DFT results

The (110) surface of Ta3TiVC5 (I4mm) (4.4 Å film) was studied in PET-OMAD-S (machine-learned potential), where its surface energy equals 1.8 J m-2.